A Rh_{Ru} center in H6 Na4 Ru1 [R-3c] (site fraction 1/4) was studied in GGA-PBEsol, where its ΔE_sub equals 0.34 eV.
A Hf_{Zr} center (8-fold site) in Ga3 Zr5 [P6_3/mcm] (site fraction 1/20) was studied in r²SCAN, where its ΔE_sub equals 0.08 eV.
A Mn_{Ir} center (next to 8 Ir and 4 Rh) in Ir6 Rh1 V1 [P4/mmm] (site fraction 1/24) was studied in GGA-PBEsol, where its ΔE_sub equals -0.24 eV.
A La_{Eu} center in Al4 Eu1 Ir1 Si2 [P4/mmm] (site fraction 1/4) was studied in r²SCAN, where its ΔE_sub equals -0.39 eV.
Within HSE, a Ca_{Mg} center (next to 1 Bi, 1 In and 10 Mg) in Bi1 In1 Mg14 [P-6m2] (site fraction 1/42) is found to have a ΔE_sub of -0.25 eV.
Within HSE, a Zn_{Ga} center in Ga1 Ni1 Pd1 [P4/nmm] (site fraction 1/8) is found to have a ΔE_sub of 1.07 eV.
Within optB86b-vdW, an Al_{Sn} center in ordered Sn0.125Ge0.625Si0.25 [I-4] (site fraction 1/5) (remark: doubtful: it includes the strain energy of another functional's geometry) is found to have a ΔE_sub of 0.03 eV.
Zn substituting for Al (7-fold site) in LaAl3Ge2 [P63/mmc] (1 in 18) was studied in GGA-PBEsol, where its ΔE_sub equals 0.00 eV.